Computed values

Task: estimate the DFT (r2SCAN) result for calcium thulium hafnium sulfide (CaTm2HfS6) (R3) (remark: 4f moments left out).
Answer: magnetic moment per formula unit 0.00 μB